Calculated properties

Calculations on triclinic CuSeF₆ in P1̄ with r²SCAN yield a 11 component of the elastic stiffness tensor in Voigt notation of 52.6 GPa, a 12 component of the elastic stiffness tensor in Voigt notation of -1.7 GPa, a 13 component of the elastic stiffness tensor in Voigt notation of 26.9 GPa, a 22 component of the elastic stiffness tensor in Voigt notation of 41.1 GPa, a 23 component of the elastic stiffness tensor in Voigt notation of 23.9 GPa and a 33 component of the elastic stiffness tensor in Voigt notation of 80.6 GPa.

With r²SCAN, we obtain for tetragonal CaPtAgGa₂ in P4/nmm a 11 component of the elastic stiffness tensor in Voigt notation of 98.5 GPa, a 12 component of the elastic stiffness tensor in Voigt notation of 74.8 GPa, a 13 component of the elastic stiffness tensor in Voigt notation of 83.1 GPa, a 33 component of the elastic stiffness tensor in Voigt notation of 130 GPa, a 44 component of the elastic stiffness tensor in Voigt notation of 30.2 GPa and a 66 component of the elastic stiffness tensor in Voigt notation of 23.4 GPa.

Calculations on monoclinic Na₂MnF₅ in P2₁/c with r2SCAN+U yield a 44 component of the elastic stiffness tensor in Voigt notation of 15.1 GPa, a 55 component of the elastic stiffness tensor in Voigt notation of 12.3 GPa, a 66 component of the elastic stiffness tensor in Voigt notation of 9.8 GPa, a 15 component of the elastic stiffness tensor in Voigt notation of -1.2 GPa, a 25 component of the elastic stiffness tensor in Voigt notation of -5.3 GPa and a 35 component of the elastic stiffness tensor in Voigt notation of -2.1 GPa.

Calculations on orthorhombic ordered ScSb₀.₇₅P₀.₂₅ in Cmmm with r²SCAN yield a 44 component of the elastic stiffness tensor in Voigt notation of 34.1 GPa, a 55 component of the elastic stiffness tensor in Voigt notation of 71.1 GPa and a 66 component of the elastic stiffness tensor in Voigt notation of 33.4 GPa.

Calculations on monoclinic Y₃Pd₂Ga₄ in C2/m with r²SCAN yield a 44 component of the elastic stiffness tensor in Voigt notation of 53.7 GPa, a 55 component of the elastic stiffness tensor in Voigt notation of 53.7 GPa, a 66 component of the elastic stiffness tensor in Voigt notation of 47.7 GPa, a 15 component of the elastic stiffness tensor in Voigt notation of -14.7 GPa, a 25 component of the elastic stiffness tensor in Voigt notation of -12.1 GPa and a 35 component of the elastic stiffness tensor in Voigt notation of -12.8 GPa.

Calculations on triclinic C₆H₁₂CaN₄O₉S₂ in P1̄ with r2SCAN+rVV10 yield a 11 component of the elastic stiffness tensor in Voigt notation of 39.6 GPa, a 12 component of the elastic stiffness tensor in Voigt notation of 26.7 GPa, a 13 component of the elastic stiffness tensor in Voigt notation of 17.3 GPa, a 22 component of the elastic stiffness tensor in Voigt notation of 82.5 GPa, a 23 component of the elastic stiffness tensor in Voigt notation of 25.3 GPa and a 33 component of the elastic stiffness tensor in Voigt notation of 48.4 GPa.

Calculations on rhombohedral K₂SrNb₆Cl₁₈ in R3̄ with r²SCAN yield a 15 component of the elastic stiffness tensor in Voigt notation of -5.0 GPa.

Calculations on YAg2CuF8 in P-1 with r²SCAN yield a 44 component of the elastic stiffness tensor in Voigt notation of 32.7 GPa, a 55 component of the elastic stiffness tensor in Voigt notation of 28.3 GPa, a 66 component of the elastic stiffness tensor in Voigt notation of 20.0 GPa, a 14 component of the elastic stiffness tensor in Voigt notation of -2.0 GPa, a 15 component of the elastic stiffness tensor in Voigt notation of -0.7 GPa and a 16 component of the elastic stiffness tensor in Voigt notation of -4.3 GPa.

With r²SCAN, we obtain for rhombohedral Cu₃MoO₃F₃ in R3 (remark: elastically unstable) a 15 component of the elastic stiffness tensor in Voigt notation of 7.6 GPa.

With r2SCAN+rVV10, we obtain for monoclinic K₂SbCl₅ in P2₁/c a 44 component of the elastic stiffness tensor in Voigt notation of 5.5 GPa, a 55 component of the elastic stiffness tensor in Voigt notation of 11.2 GPa, a 66 component of the elastic stiffness tensor in Voigt notation of 6.9 GPa, a 15 component of the elastic stiffness tensor in Voigt notation of -4.3 GPa, a 25 component of the elastic stiffness tensor in Voigt notation of 0.5 GPa and a 35 component of the elastic stiffness tensor in Voigt notation of -3.7 GPa.

With r²SCAN, we obtain for hexagonal AgAuCr₂Se₄ in P6̄m2 a 11 component of the elastic stiffness tensor in Voigt notation of 88.7 GPa, a 12 component of the elastic stiffness tensor in Voigt notation of 29.4 GPa, a 13 component of the elastic stiffness tensor in Voigt notation of 47.2 GPa, a 33 component of the elastic stiffness tensor in Voigt notation of 238 GPa and a 44 component of the elastic stiffness tensor in Voigt notation of 4.0 GPa.

Calculations on MgGaTe3 in P21/m with r2SCAN+rVV10 yield a 46 component of the elastic stiffness tensor in Voigt notation of 1.7 GPa.

With r²SCAN, we obtain for Hf4RhIr3 in I4/mmm a 11 component of the elastic stiffness tensor in Voigt notation of 259 GPa, a 12 component of the elastic stiffness tensor in Voigt notation of 136 GPa, a 13 component of the elastic stiffness tensor in Voigt notation of 169 GPa, a 33 component of the elastic stiffness tensor in Voigt notation of 239 GPa, a 44 component of the elastic stiffness tensor in Voigt notation of 54.9 GPa and a 66 component of the elastic stiffness tensor in Voigt notation of 13.6 GPa.

Calculations on orthorhombic BaGdFe₂O₅ in Pmma with r2SCAN+U yield a 11 component of the elastic stiffness tensor in Voigt notation of 234 GPa, a 12 component of the elastic stiffness tensor in Voigt notation of 158 GPa, a 13 component of the elastic stiffness tensor in Voigt notation of 69.0 GPa, a 22 component of the elastic stiffness tensor in Voigt notation of 256 GPa, a 23 component of the elastic stiffness tensor in Voigt notation of 71.6 GPa and a 33 component of the elastic stiffness tensor in Voigt notation of 198 GPa.

With r²SCAN, we obtain for monoclinic Ba₃AgSi₂O₈ in C2/m (remark: elastically unstable) a 11 component of the elastic stiffness tensor in Voigt notation of 154 GPa, a 12 component of the elastic stiffness tensor in Voigt notation of 57.4 GPa, a 13 component of the elastic stiffness tensor in Voigt notation of 52.1 GPa, a 22 component of the elastic stiffness tensor in Voigt notation of 129 GPa, a 23 component of the elastic stiffness tensor in Voigt notation of 42.6 GPa and a 33 component of the elastic stiffness tensor in Voigt notation of 187 GPa.

Calculations on monoclinic BaMo₂O₄(PO₄)₂ in P2₁/c with r²SCAN yield a 11 component of the elastic stiffness tensor in Voigt notation of 220 GPa, a 12 component of the elastic stiffness tensor in Voigt notation of 26.8 GPa, a 13 component of the elastic stiffness tensor in Voigt notation of 32.4 GPa, a 22 component of the elastic stiffness tensor in Voigt notation of 85.1 GPa, a 23 component of the elastic stiffness tensor in Voigt notation of 40.9 GPa and a 33 component of the elastic stiffness tensor in Voigt notation of 96.3 GPa.